Simulation summary

Crystal  Space group  Functional  g(E_F) [per eV per atom]
In1 Pt4 Zr1  #63  r²SCAN  0.29
Mg2 Pd2 Sn1  #71  r²SCAN  0.37
Ga4 Ir3 Ni1 Y2  #115  r²SCAN  0.44
Zr5Co  Cm  r²SCAN  1.11
Cu1 In1 Pd1 Pt1  #216  r²SCAN  0.38
Zr5Co2Cu  I4/mcm  r²SCAN  0.69
Cu1 La1 Rh1  #187  r²SCAN  0.56
In1 Te1 Y3  #11  r2SCAN+rVV10  0.55
Ca1 Co4 P4 Zr1  #123  r²SCAN  0.31
Mg3Zr2Pt2  R-3m  r²SCAN  0.50
Ni2 Pd1  #62  r²SCAN  1.04
B2 Ir1 N2 Rh1 Y2  #115  r²SCAN  0.17
N6 Ti4 Y1  #63  r²SCAN  0.16
TaNb6V  Cmmm  r²SCAN  1.22
Sc2IrSn  P4/mmm  r²SCAN  0.55
Ga2 Y1 Zn4  #65  r²SCAN  0.27
AgZrTiS4  Imm2  r²SCAN  0.31
Se3 Sn1  #11  r2SCAN+rVV10  0.14
Al7 Au1  #225  r²SCAN  0.28
antiperovskite Y3InC  -  r²SCAN  0.067
B3 Fe8 Sn2  #59  r²SCAN  0.50
Ga1 La1 Pt1 Si1  #63  r²SCAN  0.41
C1 La2 Si1  #1  r²SCAN  0.51
Mg2Ni3P  P63/mmc  r²SCAN  0.58